Simulation summary

glassy Si66B34 (2.258 g/cm3) was studied in r²SCAN+rVV10 (remark: a learned potential made the glass), where its P equals -3.4 GPa. glassy C59H20Si11O10 (2.711 g/cm3) was studied in r²SCAN+rVV10 (remark: a learned potential made the glass; the glass is under strong stress), where its P equals 12.3 GPa.